Crystal & Symmetry & System & Functional & Remark & Result \\
\hline
NaYRuH6 & F-43m & Ru on Y's site & r2SCAN with HSE06 band edges & further charges may be stable & 300 K emission peak width (FWHM) for capture of a CBM electron by the +1 charge state 0.53 eV \\
β-NaFeO2-type magnesium silicon nitride & - & Fe substitutional on Mg (Fe$_{\mathrm{Mg}}$) & r2SCAN with HSE06 band edges & - & 300 K emission peak width (FWHM) for capture of a CBM electron by the +1 charge state 0.57 eV \\
Ca2Hf7O16 & R-3 & Ca on Hf's site, site 18f at 0.0 0.37 0.89 & r2SCAN with HSE06 band edges & further charges may be stable & 300 K emission peak width (FWHM) for capture of a CBM electron by the -1 charge state 0.72 eV \\
Ca$_2$Sb$_2$S$_5$ & P2$_1$/c, monoclinic & Te substitutional on Sb (Te$_{\mathrm{Sb}}$), 4e (0.38, 0.66, 0.95) & r2SCAN+rVV10 with HSE06 band edges & further charges may be stable & emission bandwidth at 300 K for hole capture by a center of charge -1 0.43 eV \\
YAgSe$_2$ (yttrium silver selenide) & P2$_1$2$_1$2$_1$, orthorhombic & Zr substitutional on Y (Zr$_{\mathrm{Y}}$) & r2SCAN with HSE06 band edges & - & emission bandwidth at 300 K for hole capture by a center of charge 0 0.27 eV \\
wurtzite aluminum antimonide & P6$_3$mc, hexagonal & native Sb interstitial (Sb$_{\mathrm{i}}$) & r2SCAN+rVV10 with HSE06 band edges & - & emission bandwidth at 300 K for hole capture by a center of charge -1 0.22 eV \\
Mg$_2$CdZnS$_4$ (magnesium cadmium zinc sulfide) & I-42m, tetragonal & Ce substitutional on Cd (Ce$_{\mathrm{Cd}}$) & r2SCAN with HSE06 band edges & further charges may be stable & 300 K emission peak width (FWHM) for capture of a CBM electron by the +2 charge state 0.32 eV \\
Sc$_2$BaSi$_3$O$_{10}$ & P2$_1$/m, monoclinic & vanadium substitutional on Sc & r2SCAN with HSE06 band edges & further charges may be stable & 300 K emission peak width (FWHM) for capture of a CBM electron by the +1 charge state 0.75 eV \\
monoclinic hafnia & P2$_1$/c, monoclinic & Sr substitutional on Hf (Sr$_{\mathrm{Hf}}$) & r2SCAN with HSE06 band edges & further charges may be stable & 300 K emission peak width (FWHM) for capture of a CBM electron by the -1 charge state 0.75 eV \\
Si$_2$CN$_4$ & Aea2, orthorhombic & B substitutional on C (B$_{\mathrm{C}}$) & DD-RSH-CAM & further charges may be stable & 300 K emission peak width (FWHM) for capture of a CBM electron by the 0 charge state 0.69 eV \\
delta-germanium(IV) sulfide & - & Sb substitutional on Ge (Sb$_{\mathrm{Ge}}$) & r2SCAN+rVV10 with HSE06 band edges & - & emission bandwidth at 300 K for hole capture by a center of charge 0 0.49 eV \\
Ag2MgSiTe4 & I-42m & P on Si's site & r2SCAN+rVV10 with HSE06 band edges & - & 300 K emission peak width (FWHM) for capture of a CBM electron by the +1 charge state 0.23 eV \\
Li$_3$NaSiO$_4$ & I4$_1$/a, tetragonal & Na-on-Li antisite defect (Na$_{\mathrm{Li}}$), 16f (0.03, 0.09, 0.56) & r2SCAN with HSE06 band edges & - & 300 K emission peak width (FWHM) for capture of a CBM electron by the +1 charge state 0.85 eV \\
double perovskite ScCa$_2$SbO$_6$ & - & Ca vacancy defect (v$_{\mathrm{Ca}}$) & r2SCAN with HSE06 band edges & further charges may be stable & 300 K emission peak width (FWHM) for capture of a CBM electron by the -1 charge state 0.70 eV \\
tungsten(VI) oxytetrabromide (WOBr$_4$) & I4, tetragonal & Tb substitutional on W (Tb$_{\mathrm{W}}$) & r2SCAN+rVV10 with HSE06 band edges & further charges may be stable & emission bandwidth at 300 K for hole capture by a center of charge -2 0.45 eV \\
WMoSe$_4$ (tungsten molybdenum selenide) & P-3m1, trigonal & Mo vacancy defect (v$_{\mathrm{Mo}}$) & r2SCAN+rVV10 with HSE06 band edges & further charges may be stable & 300 K emission peak width (FWHM) for capture of a CBM electron by the 0 charge state 0.20 eV \\
BaNaP$_3$O$_9$ & P2$_1$2$_1$2$_1$, orthorhombic & Cl substitutional on O (Cl$_{\mathrm{O}}$), Wyckoff site 4a, x = 0.01, y = 0.06, z = 0.93 & r2SCAN with HSE06 band edges & - & emission bandwidth at 300 K for hole capture by a center of charge -1 0.84 eV \\
Ga2Al2As2O9 & Pbam & Ge on As's site & r2SCAN with HSE06 band edges & - & 300 K emission peak width (FWHM) for capture of a CBM electron by the 0 charge state 0.77 eV \\
Ba$_2$MgBi$_2$ intermetallic & Cmc2$_1$, orthorhombic & vanadium substitutional on Mg & r2SCAN+rVV10 with HSE06 band edges & - & 300 K emission peak width (FWHM) for capture of a CBM electron by the +1 charge state 0.25 eV \\
Y$_2$Mo$_4$O$_{15}$ (yttrium molybdenum oxide) & P2$_1$/c, monoclinic & F substitutional on O (F$_{\mathrm{O}}$), 4e (0.28, 0.65, 0.08) & r2SCAN with HSE06 band edges & - & emission bandwidth at 300 K for hole capture by a center of charge 0 0.75 eV \\
corundum-type Mg4Ta2O9 & P-3c1 & Ta on Mg's site, site 4d at 1/3 2/3 0.31 & r2SCAN with HSE06 band edges & - & emission bandwidth at 300 K for hole capture by a center of charge +2 0.74 eV \\
Cd$_2$Mg$_2$Te$_3$Se & C2, monoclinic & Co substitutional on Mg (Co$_{\mathrm{Mg}}$) & r2SCAN+rVV10 with HSE06 band edges & - & emission bandwidth at 300 K for hole capture by a center of charge -1 0.24 eV \\
Te2SO7 & Pmn21 & O vacancy, site 2a at 0 0.06 0.09 & r2SCAN+rVV10 with HSE06 band edges & further charges may be stable; The perfect crystal gains by a distortion that a defect or a carrier set off in another calculation, so it is probably unstable at 0 K, and these numbers are for the undistorted form & 300 K emission peak width (FWHM) for capture of a CBM electron by the +2 charge state 0.75 eV \\
BaNiO2 & No. 63 & C incorporated on the O sublattice & r2SCAN with HSE06 band edges & further charges may be stable & emission bandwidth at 300 K for hole capture by a center of charge -1 0.44 eV \\
InSiTe3 & C2/m & Te vacancy, site 4i at 0.25 0 0.26 & r2SCAN+rVV10 with HSE06 band edges & - & 300 K emission peak width (FWHM) for capture of a CBM electron by the +1 charge state 0.35 eV \\
beta-tellurium trioxide & - & Nb substitutional on Te (Nb$_{\mathrm{Te}}$) & r2SCAN with HSE06 band edges & - & 300 K emission peak width (FWHM) for capture of a CBM electron by the 0 charge state 0.64 eV \\
high-temperature WLa$_2$O$_6$ & - & Cl substitutional on O (Cl$_{\mathrm{O}}$), Wyckoff site 2a, x = 0, y = 0.45, z = 0.54 & r2SCAN with HSE06 band edges & further charges may be stable & emission bandwidth at 300 K for hole capture by a center of charge 0 0.65 eV \\
AgLa$_3$SiS$_7$ & P6$_3$, hexagonal & Ce substitutional on La (Ce$_{\mathrm{La}}$) & r2SCAN with HSE06 band edges & - & 300 K emission peak width (FWHM) for capture of a CBM electron by the +1 charge state 0.33 eV \\
wurtzite CdSe & P63mc & Cr on Cd's site & HSE06 & - & 300 K emission peak width (FWHM) for capture of a CBM electron by the +1 charge state 0.32 eV \\
cubic scandia & - & interstitial Na atom (Na$_{\mathrm{i}}$) & DD-RSH-CAM & further charges may be stable & emission bandwidth at 300 K for hole capture by a center of charge 0 0.71 eV \\
BaAgScSe$_3$ (barium silver scandium selenide) & P2$_1$/m, monoclinic & interstitial H atom (H$_{\mathrm{i}}$) & r2SCAN+rVV10 with HSE06 band edges & - & 300 K emission peak width (FWHM) for capture of a CBM electron by the 0 charge state 0.34 eV \\
β-vanadium(V) oxide & - & Fe substitutional on vanadium (Fe$_{\mathrm{V}}$), 2e (0.2, 0.25, 0.4) & r2SCAN+rVV10 with HSE06 band edges & further charges may be stable & emission bandwidth at 300 K for hole capture by a center of charge -1 0.60 eV \\